monoclinic Ba2O7Ta2 in No. 12, (110) surface, 18.6 Å slab by DFT (LDA) => surface electron affinity (EA) 2.58 eV
Ca4Al2Si2O11 in C2, (100) surface, ending in half a plane of O over Ca, from the bulk band edges by DFT (r2SCAN) => surface electron affinity (EA) 1.42 eV
Cu2In2Se3S in C2, (20-1) surface, ending in Se over In, from the bulk band edges by hybrid DFT (HSE06) => surface electron affinity (EA) 4.75 eV
orthorhombic AsBeCsO4 in No. 33, (100) surface, top layer half a plane of Cs2O2, then BeAs, 2 O, O, O, 2 O, BeAs and Cs2O2, from the bulk band edges by DFT (r2SCAN) => surface electron affinity (EA) 0.84 eV
triclinic PS2ScSe2 in No. 2, (011) surface, top layer Se, then S, P and Sc, from the bulk band edges by r²SCAN+rVV10 => surface electron affinity (EA) 4.94 eV
orthorhombic bismuth oxysulphide in No. 58, (100) surface, top layer O, then Bi and S, from the bulk band edges by hybrid DFT (HSE06) => surface electron affinity (EA) 3.82 eV
orthorhombic ClLaSe in No. 62, (100) surface, 11.3 Å slab by HISS => surface electron affinity (EA) 4.18 eV
triclinic Cu3K2O12Se4 in No. 2, (001) surface, top layer Se, then 2 O, from the bulk band edges by DFT (r2SCAN) => surface electron affinity (EA) 4.93 eV
CdInPSe in R3m, (01-18) surface, ending in CdInPSe over CdInPSe, from the bulk band edges by hybrid DFT (HSE06) => surface electron affinity (EA) 4.48 eV
monoclinic Ga2NP in No. 8, (010) surface, 5.3 Å slab by DFT (r2SCAN) => surface electron affinity (EA) 4.19 eV
tetragonal Ag3AlGa2Se6 in No. 82, (110) surface, top layer 3 Se, then Ag3GaAl2, from the bulk band edges by DFT (r2SCAN) => surface electron affinity (EA) 4.65 eV
monoclinic manganese(III) hydrogen diphosphate in No. 14, (001) surface, top layer Mn, then HO4, from the bulk band edges by hybrid DFT (HSE06) => surface electron affinity (EA) 5.26 eV